cubic ScMgZn4 (F-43m)
functional: r²SCAN
electric field gradient (EFG) Vzz at scandium nuclei: 0.00 ×10²¹ V/m²
electric field gradient (EFG) Vzz at magnesium nuclei: 0.00 ×10²¹ V/m²
electric field gradient (EFG) Vzz at zinc nuclei: 0.42 ×10²¹ V/m²
Zn quadrupolar asymmetry parameter ηQ: 0.00
size of the Zn NMR quadrupolar coupling CQ: 1.25 MHz
highest zero-field quadrupole resonance frequency of the Zn nuclei: 0.374 MHz

triclinic AgCrF6 (P-1)
functional: r2SCAN+U
stiffness coefficient c24: 6.6 GPa
stiffness coefficient c25: -11.9 GPa
stiffness coefficient c26: -1.2 GPa
stiffness coefficient c34: -12.4 GPa
stiffness coefficient c35: 6.9 GPa
stiffness coefficient c36: -1.4 GPa

mcbirneyite (Cu3V2O8)
functional: r²SCAN
F_vib(50 K): 70 meV/atom
F_vib(100 K): 69 meV/atom
F_vib(200 K): 59 meV/atom
F_vib(298 K): 41 meV/atom
F_vib(600 K): -47 meV/atom
F_vib(1000 K): -218 meV/atom

orthorhombic Rh6NiAl5(010) surface (Cmmm), thickness t = 18.8 Å
functional: DFT-LDA
computed band gap Eg: 0.00 eV

orthorhombic BaTi4O9 (Pmmn), Nb-for-Ti substitution (Nb_{Ti}), Wyck. 4e, frac. coords [0.25, 0.54, 0.69]
functional: DD-RSH-CAM
no-phonon line energy for hole trapping by the defect in charge state 0: 4.21 eV
relaxation energy for hole capture in charge state 0: 1.11 eV
⟨ħω⟩ (h⁺ capture, initial q = 0): 95 meV
lower bound to the Huang-Rhys S factor for hole capture at a centre in charge state 0: 11.7
classical activation barrier to radiationless hole capture at a centre of charge 0: 2.17 eV
emission maximum assuming radiative hole capture by a center of charge 0: 3.10 eV

CsVIO6 (P312)
functional: HSE
maximum absolute site-projected moment within V spheres: 0.77 μB

triclinic CsPtH2F8 (P-1)
functional: r2SCAN shifted to the HSE06 gap
refractive index extrapolated to infinite wavelength: 1.57
high-frequency relative permittivity: 2.48
real refractive index (589 nm): 1.65
optical birefringence (λ → ∞): 0.143
birefringence at 589 nm: 0.212
direct absorption onset at α = 1 μm⁻¹: 2.58 eV

cubic Li2TlP (Fm-3m)
functional: GGA-PBEsol
min. optical phonon freq. at Γ (imag. as negative): 59.22 cm-1